Simulation summary

At the PBEsol level, Ni3MgC (space group Pm-3m) shows a unit cell volume (5 atoms) of 53.68 Å³.